When AlB3N2As2 [Imm2, orthorhombic] is calculated with DFT-LDA, the conventional cell volume is 232.6 Å³ and the number of atoms in the cell is 16.

When RhLaLiSi2 [F222, orthorhombic] is calculated with DFT (PBEsol) (remark: doubtful: it relaxed to a cell whose proportions differ from the given one's by over 8%), the cell volume (20 atoms) is 347.1 Å³.

We ran PET-OMAD-S (machine-learned potential) on BaCaMg4Sb2Bi2 [Cm] and found that its volume of the unit cell is 613.1 Å³, its number of formula units Z is 2 and its volume per atom is 30.65 Å³.

We ran r²SCAN+D3(BJ) on TaZrHfSe6 [R3, rhombohedral] and found that its conventional cell volume (hexagonal axes) is 648.1 Å³ and its number of formula units Z is 3.